Formula & Symmetry & Case & Theory & ZPL energy for electron capture by the 0 charge state [eV] & E_rel (e⁻ capture at q = 0) [eV] & Average phonon energy ⟨ħω⟩ for electron trapping at a defect of charge 0 [meV] & Classical barrier for electron capture by multiphonon emission at a center of charge 0 [eV] & E_em (radiative e⁻ capture, initial charge 0) [eV] & Emission linewidth at room temperature for electron capture by the 0 charge state [eV] \\
\hline
BiZn2VO6 & #2 & Zn_Bi defect & r2SCAN with HSE06 band edges & 2.81 & 0.68 & 51 & 1.65 & 2.12 & 0.51 \\